LDA run on rock-salt InP in Fm-3m finished: unit cell volume = 160.2 Å³, number of atoms in the cell = 8, volume per atom = 20.02 Å³
r2SCAN run on IrPt5Cu4 in P4/mmm finished: unit cell volume (Z = 1) = 137.3 Å³, volume per atom = 13.73 Å³
WC run on MgZn2O3 in Immm finished: unit cell volume = 115.5 Å³, number of atoms in the cell = 12, volume per atom = 9.629 Å³
Stillinger-Weber (force field) run on CdHg2ZnS4 in Ama2 finished: conventional cell volume = 757.6 Å³, number of formula units Z = 4, volume per atom = 23.68 Å³
r2SCAN run on BeTl2TiTe4 in Fmm2 finished: unit-cell volume = 2967 Å³, number of formula units Z = 12
r2SCAN run on Li2Au3 in P4_132 finished: unit cell volume = 312.4 Å³, number of atoms in the cell = 20, volume per atom = 15.62 Å³
r2SCAN run on Ba3Ga3VSi2O14 in P321 finished: unit-cell volume = 317.6 Å³, number of atoms in the cell = 23
r²SCAN+U run on sarcopside Fe3(PO4)2 in P21/c finished: unit cell volume (Z = 2) = 303.7 Å³
r2SCAN run on K4PdH4Te in I4/mmm finished: unit cell volume (Z = 2) = 524.4 Å³
MACE-MPA-0 (machine-learned potential) run on RhPd3 in I4/mmm finished: cell volume = 120.6 Å³, number of formula units Z = 2
r²SCAN+rVV10 run on SrCa2P2 in Pnma finished: unit-cell volume = 529.8 Å³, number of formula units Z = 4
r2SCAN run on Zn2HgS2Se in Cm finished: unit cell volume = 270.3 Å³, number of atoms in the cell = 12
r2SCAN run on PbSb2O6 (lead metaantimonate) in P-31m finished: unit cell volume (Z = 1) = 132.5 Å³
r²SCAN+rVV10 run on CuAl2AsSe2 in I-4m2 finished: unit-cell volume (Z = 2) = 261.5 Å³
LDA run on RuPt in P4/mmm finished: conventional cell volume (2 atoms) = 27.67 Å³
r2SCAN run on Co2ZrIn in Fm-3m finished: cell volume (Z = 4) = 249.9 Å³
PBEsol run on BaGeF in R-3m finished: cell volume V (hexagonal axes) = 423.3 Å³, number of formula units Z = 6
r2SCAN run on Zr2TiSi2 in P4/mbm finished: cell volume V = 177.7 Å³, number of formula units Z = 2
PBE run on Fe5Si3 in P63/mcm finished: volume of the unit cell = 182.1 Å³, number of formula units Z = 2
PET-OMat-S (machine-learned potential) run on Pd4PtAg4 in I4/mmm finished: unit cell volume (Z = 2) = 293.4 Å³
r2SCAN run on NiZnSi in F-43m finished: volume of the conventional unit cell = 164.4 Å³, number of atoms in the cell = 12
r2SCAN run on Co2NbV in P4/mmm finished: cell volume V (4 atoms) = 50.59 Å³
r2SCAN run on BaLaZnTl in F-43m finished: unit-cell volume (16 atoms) = 521.9 Å³
PET-OMAD-S (machine-learned potential) run on Be5Hf in P6/mmm finished: unit cell volume (6 atoms) = 60.33 Å³
PET-OMAD-S (machine-learned potential) run on ordered Mg0.75Cd0.25S in P-43m finished: conventional cell volume = 184.5 Å³, number of atoms in the cell = 8
mBEEF run on BaCu2O2 in I41/amd finished: conventional cell volume (20 atoms) = 340.2 Å³
PBEsol run on BeS (beryllium sulfide) in P4_2/mnm finished: cell volume (Z = 4) = 118.8 Å³
r2SCAN run on TiPd8 in I4/mmm finished: volume of the conventional unit cell = 266.9 Å³, number of formula units Z = 2
r2SCAN run on La2Pd6Sb in C2/m finished: unit cell volume = 360.9 Å³, number of atoms in the cell = 18
r²SCAN+rVV10 run on ZrRhGa in P-62m finished: volume of the unit cell = 150.5 Å³, number of atoms in the cell = 9
PET-OMat-S (machine-learned potential) run on SrY4Ag5 in P4/mmm finished: conventional cell volume (Z = 1) = 253.0 Å³, volume per atom = 25.30 Å³
MACE-MPA-0 (machine-learned potential) run on SrPbHf2O6 in Pmm2 finished: unit cell volume (Z = 1) = 144.3 Å³, volume per atom = 14.43 Å³